Simulation summary

According to HSE, SnZnRb<sub>2</sub>Br<sub>6</sub> (R-3, #148) has a calculated band gap of 2.11 eV.